We ran hybrid DFT (HSE06) on MoWV4 [F-43m] and found that its unit-cell volume is 333.7 Å³ and its number of formula units Z is 4. We ran LAK on trigonal Zn2SSe [P3m1, no. 156] and found that its unit-cell volume is 88.44 Å³ and its number of formula units Z is 1. We ran DFT-PBEsol on CrNiP [Pnma] (remark: not the ground state) and found that its unit-cell volume (12 atoms) is 131.1 Å³ and its volume per atom is 10.93 Å³. We ran r2SCANh on La7InAl7AsO24 [P1] and found that its unit-cell volume is 452.8 Å³, its number of atoms in the cell is 40 and its volume per atom is 11.32 Å³. We ran DFT-PBEsol on orthorhombic CaYAg2Ga4 [Amm2, no. 38] and found that its unit-cell volume is 304.8 Å³ and its number of formula units Z is 2. We ran DFT-PBEsol on monoclinic Cd2Sn2As2BiSb [C2, no. 5] and found that its unit-cell volume is 505.1 Å³ and its number of atoms in the cell is 16. We ran PET-OMAD-S (machine-learned potential) on CoNiSi2 [P21] and found that its unit-cell volume is 86.33 Å³ and its number of atoms in the cell is 8. When trigonal InAl3As4 [P3m1, no. 156] is calculated with PET-OMat-S (machine-learned potential), the unit-cell volume (8 atoms) is 199.6 Å³. We ran MACE-MPA-0 (machine-learned potential) on trigonal La3C2 [P-3m1, no. 164] and found that its unit-cell volume (5 atoms) is 128.6 Å³. When orthorhombic Pd5Tl [Cmmm, no. 65] is calculated with DFT (r2SCAN), the unit-cell volume is 191.5 Å³ and the number of atoms in the cell is 12. When monoclinic ScGaN2 [Cm, no. 8] is calculated with DFT (LDA), the unit-cell volume is 194.6 Å³ and the number of formula units Z is 4. We ran DFT-PBEsol on AgGaS2 [R3m] and found that its unit-cell volume (hexagonal axes, Z = 3) is 222.7 Å³. When rhombohedral BaNiF6 [R-3m, no. 166] is calculated with hybrid DFT (HSE06), the unit-cell volume (hexagonal axes) is 330.1 Å³ and the number of formula units Z is 3. When Sn4Se3S [Pm-3m] is calculated with PET-MAD-S 1.6 (machine-learned potential), the unit-cell volume is 214.2 Å³ and the number of formula units Z is 1. When tetragonal Zr2Si [I4/mcm, no. 140] is calculated with DFT-PBEsol, the unit-cell volume is 226.2 Å³, the number of formula units Z is 4 and the volume per atom is 18.85 Å³. When tetragonal V(P2)(SO4) [P4/n, no. 85] is calculated with r2SCAN+U, the unit-cell volume is 293.3 Å³ and the number of atoms in the cell is 16. We ran SevenNet-l3i5 (machine-learned potential) on C15 CaPd2 [Fd-3m] and found that its unit-cell volume (24 atoms) is 466.2 Å³. When tetragonal Ga3P2N [I-4m2, no. 119] is calculated with DFT (LDA), the unit-cell volume (Z = 2) is 196.6 Å³ and the volume per atom is 16.39 Å³. When tetragonal Hg2CdZnS4 [I-42m, no. 121] is calculated with DFT (r2SCAN), the unit-cell volume (16 atoms) is 385.0 Å³. When monoclinic Ba4PdPt3Te4 [C2, no. 5] is calculated with SevenNet-l3i5 (machine-learned potential), the unit-cell volume (24 atoms) is 723.7 Å³. We ran PET-OMat-S (machine-learned potential) on Sb5Ga2N7 [R3m] (remark: doubtful: it relaxed to a cell whose proportions differ from the given one's by over 8%) and found that its unit-cell volume (hexagonal axes) is 830.8 Å³, its number of formula units Z is 3 and its volume per atom is 19.78 Å³. When Sr2CuSbO6 [P-1] is calculated with DFT (r2SCAN), the unit-cell volume is 122.2 Å³, the number of atoms in the cell is 10 and the volume per atom is 12.22 Å³. We ran r2SCAN+U on monoclinic Cs7Co2O6(O2)2 [Cm, no. 8] and found that its unit-cell volume is 878.2 Å³, its number of formula units Z is 2 and its volume per atom is 23.11 Å³. We ran DFT-PBEsol on tetragonal WCoNi2Ge2 [P4mm, no. 99] and found that its unit-cell volume (Z = 1) is 76.33 Å³. When monoclinic La6Sb3Se2S [C2/m, no. 12] is calculated with DFT (LDA), the unit-cell volume (24 atoms) is 713.9 Å³. When monoclinic Y4RhNi [C2/c, no. 15] is calculated with DFT-PBEsol, the unit-cell volume is 574.4 Å³ and the number of atoms in the cell is 24. We ran DFT (LDA) on LiI [Fm-3m] and found that its unit-cell volume (8 atoms) is 195.8 Å³ and its volume per atom is 24.48 Å³. We ran optB86b-vdW on CaSeO2 [P-1] and found that its unit-cell volume is 193.8 Å³ and its number of formula units Z is 3. When hcp Li [P63/mmc] is calculated with PET-OMAD-S (machine-learned potential), the unit-cell volume is 40.51 Å³, the number of atoms in the cell is 2 and the volume per atom is 20.25 Å³. We ran DFT (r2SCAN) on tetragonal LuNi2Si2 [I4/mmm, no. 139] and found that its unit-cell volume is 142.5 Å³ and its number of atoms in the cell is 10. We ran SevenNet-0 (machine-learned potential) on rhombohedral NaScSSe [R3m, no. 160] and found that its unit-cell volume (hexagonal axes, 12 atoms) is 262.3 Å³. We ran hybrid DFT (HSE06) on monoclinic Cd3Te2S [Cc, no. 9] and found that its unit-cell volume (24 atoms) is 760.6 Å³.